| Compound | Space group | System | Theory | Remark | Result |
|---|---|---|---|---|---|
| NaSrP | P-62m | p-type carriers | r²SCAN + SOC | - | maximum S²σ/τ at 300 K 10 ×10¹⁰ W/(m K² s); maximum S²σ/τ at 600 K 28 ×10¹⁰ W/(m K² s); maximum S²σ/τ at 900 K 43 ×10¹⁰ W/(m K² s) |
| Zn2SnGeAs4 | I-4 | electrons | r²SCAN + SOC | The undoped crystal's own electrons and holes change the coefficient by 10 μV/K or more up to 10¹⁸ per cm³ at 900 K, and the second set's often at heavier doping and lower temperature too. Those values hang on the gap, and on giving electrons and holes the same relaxation time. r2SCAN usually makes a gap too narrow. HSE06 gives these bands a gap of 0.82 eV | maximum S²σ/τ at 300 K 5.6 ×10¹⁰ W/(m K² s); maximum S²σ/τ at 600 K 21 ×10¹⁰ W/(m K² s); maximum S²σ/τ at 900 K 43 ×10¹⁰ W/(m K² s) |
| CaPd(BO3)2 | R-3 | n-type conduction | HSE06 + SOC | - | maximum S²σ/τ at 300 K 23 ×10¹⁰ W/(m K² s); maximum S²σ/τ at 600 K 30 ×10¹⁰ W/(m K² s); maximum S²σ/τ at 900 K 29 ×10¹⁰ W/(m K² s) |
| Cd2Si2As3P | C2 | n-type conduction | HSE06 + SOC | - | maximum S²σ/τ at 300 K for abs(S) ≥ 100 μV/K 3.5 ×10¹⁰ W/(m K² s); maximum S²σ/τ at 600 K for abs(S) ≥ 100 μV/K 48 ×10¹⁰ W/(m K² s) |
| Ba2OBr2 | Ibam | n-type conduction | HSE06 + SOC | - | maximum S²σ/τ at 300 K 3.8 ×10¹⁰ W/(m K² s); maximum S²σ/τ at 600 K 13 ×10¹⁰ W/(m K² s); maximum S²σ/τ at 900 K 24 ×10¹⁰ W/(m K² s) |
| ZnPd2PtO6 | Cmmm | electrons | r²SCAN + SOC | The undoped crystal's own electrons and holes change the coefficient by 10 μV/K or more up to 10²⁰ per cm³ at 300 K, up to 10²¹ at 600 K and up to 10²¹ at 900 K, and the second set's often at heavier doping and lower temperature too. Those values, of which some even have their sign reversed, hang on the overlap, and on giving electrons and holes the same relaxation time. r2SCAN can close a real gap | maximum S²σ/τ at 300 K for abs(S) ≥ 100 μV/K 11 ×10¹⁰ W/(m K² s) |
| SrSi6N8 | Imm2 | p-type carriers | r²SCAN + SOC | - | maximum S²σ/τ at 300 K 24 ×10¹⁰ W/(m K² s); maximum S²σ/τ at 600 K 37 ×10¹⁰ W/(m K² s); maximum S²σ/τ at 900 K 42 ×10¹⁰ W/(m K² s) |
| β-barium dihydroxide | - | p-type carriers | HSE06 + SOC | - | maximum S²σ/τ at 300 K 4.3 ×10¹⁰ W/(m K² s) |
| Ag2GaAlTe4 | I-4 | n-type conduction | r²SCAN + SOC | - | maximum S²σ/τ at 300 K for abs(S) ≥ 100 μV/K 1.7 ×10¹⁰ W/(m K² s); maximum S²σ/τ at 600 K for abs(S) ≥ 100 μV/K 14 ×10¹⁰ W/(m K² s) |
| In3GaN4 | Cm | electrons | HSE06 + SOC | - | maximum S²σ/τ at 300 K 1.2 ×10¹⁰ W/(m K² s); maximum S²σ/τ at 600 K 3.4 ×10¹⁰ W/(m K² s); maximum S²σ/τ at 900 K 6.1 ×10¹⁰ W/(m K² s) |
| o-hafnium(IV) oxide | Pca2_1 | n-type conduction | HSE06 + SOC | - | maximum S²σ/τ at 300 K 18 ×10¹⁰ W/(m K² s); maximum S²σ/τ at 600 K 42 ×10¹⁰ W/(m K² s); maximum S²σ/τ at 900 K 57 ×10¹⁰ W/(m K² s) |
| Cu2SiSe3 | Cc | electrons | r²SCAN + SOC | The undoped crystal's own electrons and holes change the coefficient by 10 μV/K or more up to 10¹⁸ per cm³ at 900 K, and the second set's often at heavier doping and lower temperature too. Those values hang on the gap, and on giving electrons and holes the same relaxation time. r2SCAN usually makes a gap too narrow. HSE06 gives these bands a gap of 1.37 eV | maximum S²σ/τ at 300 K 7.1 ×10¹⁰ W/(m K² s); maximum S²σ/τ at 600 K 18 ×10¹⁰ W/(m K² s); maximum S²σ/τ at 900 K 26 ×10¹⁰ W/(m K² s) |
| HgGa4As4S | R3m | p-type carriers | HSE06 + SOC | - | maximum S²σ/τ at 300 K 5.0 ×10¹⁰ W/(m K² s) |
| Bi3O4F | R-3m | p-type carriers | r²SCAN + SOC | - | maximum S²σ/τ at 300 K 23 ×10¹⁰ W/(m K² s); maximum S²σ/τ at 600 K 37 ×10¹⁰ W/(m K² s); maximum S²σ/τ at 900 K 40 ×10¹⁰ W/(m K² s) |
| SrCaGeS4 | P2_1/m | p-type carriers | r²SCAN + SOC | - | maximum S²σ/τ at 300 K 9.4 ×10¹⁰ W/(m K² s); maximum S²σ/τ at 600 K 19 ×10¹⁰ W/(m K² s); maximum S²σ/τ at 900 K 24 ×10¹⁰ W/(m K² s) |
| HfNiSi | Pnma | p-type carriers | HSE06 + SOC | - | maximum S²σ/τ at 300 K 5.4 ×10¹⁰ W/(m K² s); maximum S²σ/τ at 600 K 10 ×10¹⁰ W/(m K² s); maximum S²σ/τ at 900 K 9.9 ×10¹⁰ W/(m K² s) |